Calculated properties

Within r2SCAN, layered antiperovskite Li7O2Br3 (space group I4/mmm) is found to have a static relative permittivity of 12.2.

Within r2SCAN, Sr2Zn(BO3)2 (space group C2/m, #12) is found to have a static relative permittivity of 11.8.

Ca3TaN3 (space group Cmcm, #63) was studied in r2SCAN, where its static relative permittivity equals 18.1.

C4H4CuN4O6 (space group Pmna, #53) was studied in r2SCAN+rVV10 and HSE06, where its static relative permittivity equals 4.2.

Within PBEsol, CdMgSSe (space group Cm) is found to have a static relative permittivity of 8.4.

Sr6MnO8 (space group Fm-3m, #225) was studied in r2SCAN+U and HSE06, where its static relative permittivity equals 14.3.

Within r2SCAN, GaRhF6 (space group R-3, #148) (cell parameters taken from InRhF6) is found to have a static relative permittivity of 5.9.

Ba4YLu3O10 (space group C2) was studied in PBEsol, where its static relative permittivity equals 17.5.

Within PBEsol, ZrSnO4 (space group Cmmm, #65) is found to have a static relative permittivity of 19.9.

Within r2SCAN, CuBe2BS4 (space group I-42m) is found to have a static relative permittivity of 7.9.

Ni3Ti3Te2O16 (space group Cm, #8) was studied in r2SCAN+U and HSE06, where its static relative permittivity equals 17.8.

Within r2SCAN, Ca5Cr2N7 (space group P-1) is found to have a static relative permittivity of 15.6.